{"compound": "tetragonal CuGa5Se8", "space_group": "P-42m", "method": "r²SCAN", "remark": "without LO-TO splitting", "top optical phonon [cm⁻¹]": 286}